tetragonal Cu2CoSnSe4 [#121]; PBEsol; volume of the conventional unit cell 350.0 Å³; number of atoms in the cell 16
L12 ZrRh3; PET-OMAD-S (machine-learned potential); unit cell volume (Z = 1) 59.35 Å³